DFT results

With r2SCAN, we obtain for amorphous W79N21 (remark: a learned potential made the glass; some cells are partly ordered; this method failed its lab check) a κ_tot(300 K) of 4.85 W m⁻¹ K⁻¹, a κe at room temperature of 4.29 W m⁻¹ K⁻¹ and a phonon contribution to the thermal conductivity at room temperature of 0.56 W m⁻¹ K⁻¹.

With r2SCAN, we obtain for Mo0.51Si0.49 glass (remark: a learned potential made the glass; this method failed its lab check) a κ_tot(300 K) of 4.23 W m⁻¹ K⁻¹, a κe at room temperature of 3.58 W m⁻¹ K⁻¹ and a phonon contribution to the thermal conductivity at room temperature of 0.65 W m⁻¹ K⁻¹.

Calculations on glassy Ta0.76Ni0.12Si0.12 with r2SCAN (remark: a learned potential made the glass; this method failed its lab check) yield a κ_tot(300 K) of 4.90 W m⁻¹ K⁻¹, a κe at room temperature of 4.42 W m⁻¹ K⁻¹ and a phonon contribution to the thermal conductivity at room temperature of 0.48 W m⁻¹ K⁻¹.

Calculations on glassy Ta0.48Ti0.31Ni0.21 with r2SCAN (remark: a learned potential made the glass; this method failed its lab check) yield a κ_tot(300 K) of 5.21 W m⁻¹ K⁻¹, a κe at room temperature of 4.73 W m⁻¹ K⁻¹ and a phonon contribution to the thermal conductivity at room temperature of 0.48 W m⁻¹ K⁻¹.

With r2SCAN, we obtain for Ta-N-Si glass (30 at.% N and 20 at.% Si, balance Ta) (remark: a learned potential made the glass; this method failed its lab check) a κ_tot(300 K) of 3.24 W m⁻¹ K⁻¹, a κe at room temperature of 2.81 W m⁻¹ K⁻¹ and a phonon contribution to the thermal conductivity at room temperature of 0.43 W m⁻¹ K⁻¹.

With r2SCAN, we obtain for amorphous W50B40Ir10 (remark: a learned potential made the glass; this method failed its lab check) a κ_tot(300 K) of 4.58 W m⁻¹ K⁻¹, a κe at room temperature of 4.05 W m⁻¹ K⁻¹ and a phonon contribution to the thermal conductivity at room temperature of 0.53 W m⁻¹ K⁻¹.